DFT results

[HSE06] MgAl2O4 spinel [Fd-3m]: high-frequency dielectric constant = 2.87, frequency of the lowest-lying optic mode at the zone centre = 267 cm^-1, highest Γ-point phonon frequency including LO–TO splitting = 860 cm^-1 [expt.: electronic permittivity = 2.95 (square of refractive index, labelled sodium D line)]
[r2SCAN] YAlTiO5 [Pbam]: high-frequency dielectric constant = 4.19, lattice contribution to the permittivity ε_latt = 10.9, refractive index n = 2.05, optical anisotropy Δn = 0.072, reflectance R (hν < Eg) = 0.118, electronic polarizability = 10.8 Å³ per formula unit
[HSE06] Cu2MnSiTe4 [I-42m]: high-frequency dielectric constant = 8.61, refractive index n = 2.93, optical anisotropy Δn = 0.104, reflectance R (hν < Eg) = 0.242, electronic polarizability = 36.8 Å³ per formula unit
[HSE06] Cu4ZrTe4 [I-42m]: high-frequency dielectric constant = 8.94, refractive index n = 2.99, optical anisotropy Δn = 0.030, reflectance R (hν < Eg) = 0.249, electronic polarizability = 38.1 Å³ per formula unit
[PBEsol+U] Eu2H3Cl [P-3m1]: high-frequency dielectric constant = 5.60, lattice contribution to the permittivity ε_latt = 7.82, refractive index n = 2.37, optical anisotropy Δn = 0.293, reflectance R (hν < Eg) = 0.165, electronic polarizability = 13.6 Å³ per formula unit
[r2SCAN] Rb2BaCr2O8 [R-3m] (remark: has imaginary modes): high-frequency dielectric constant = 3.05, refractive index n = 1.75, optical anisotropy Δn = 0.070, reflectance R (hν < Eg) = 0.074, electronic polarizability = 20.9 Å³ per formula unit, highest polar LO phonon frequency = 984 cm^-1
[r2SCAN] Ag2SiO3 [P212121]: high-frequency dielectric constant = 4.34, lattice contribution to the permittivity ε_latt = 4.57, refractive index n = 2.08, optical anisotropy Δn = 0.034, reflectance R (hν < Eg) = 0.124, electronic polarizability = 10.1 Å³ per formula unit
[r²SCAN+U and HSE06] Li3Ni2SbO6 [C2/m]: high-frequency dielectric constant = 3.63, lattice contribution to the permittivity ε_latt = 11.0, refractive index n = 1.91, optical anisotropy Δn = 0.191, reflectance R (hν < Eg) = 0.097, electronic polarizability = 12.5 Å³ per formula unit
[HSE06] Sr2Bi2O2Te3 [C2/m]: high-frequency dielectric constant = 11.2, refractive index n = 3.34, optical anisotropy Δn = 1.517, reflectance R (hν < Eg) = 0.291, electronic polarizability = 46.3 Å³ per formula unit
[r²SCAN+rVV10 shifted to the HSE06 gap] RbAg2CeCl8 [P-1]: high-frequency dielectric constant = 18.4, n(589 nm) = 1.74, optical birefringence (λ → ∞) = 4.751, refractive-index anisotropy at 589 nm = 1.091, energy at which direct absorption first reaches 1 per micrometre = 0.44 eV, calculated onset energy in excess of the band gap Eg = 0.01 eV
[r²SCAN and HSE06] SrRuTaO6 [P312]: high-frequency dielectric constant = 4.43, lattice contribution to the permittivity ε_latt = 15.0, refractive index n = 2.11, optical anisotropy Δn = 0.475, reflectance R (hν < Eg) = 0.127, electronic polarizability = 16.2 Å³ per formula unit
[r2SCAN] Y2AgAuO4 [P-6m2]: high-frequency dielectric constant = 4.87, lattice contribution to the permittivity ε_latt = 5.58, refractive index n = 2.21, optical anisotropy Δn = 0.087, reflectance R (hν < Eg) = 0.142, electronic polarizability = 17.7 Å³ per formula unit
[r2SCAN] ThAl4C4 [I4/m] (remark: has imaginary modes): high-frequency dielectric constant = 11.6, refractive index n = 3.41, optical anisotropy Δn = 0.189, reflectance R (hν < Eg) = 0.299, electronic polarizability = 21.0 Å³ per formula unit, highest polar LO phonon frequency = 783 cm^-1
[r2SCAN] SrZnAsO [P-3m1]: high-frequency dielectric constant = 6.96, lattice contribution to the permittivity ε_latt = 5.20, refractive index n = 2.64, optical anisotropy Δn = 0.407, reflectance R (hν < Eg) = 0.203, electronic polarizability = 12.5 Å³ per formula unit
[HSE06] thortveitite-type Mg2As2O7: high-frequency dielectric constant = 2.88, refractive index n = 1.70, optical anisotropy Δn = 0.046, reflectance R (hν < Eg) = 0.067, electronic polarizability = 11.9 Å³ per formula unit
[HSE06] CoW2Cl10 [Cc]: high-frequency dielectric constant = 5.30, refractive index n = 2.30, optical anisotropy Δn = 0.925, reflectance R (hν < Eg) = 0.156, electronic polarizability = 44.6 Å³ per formula unit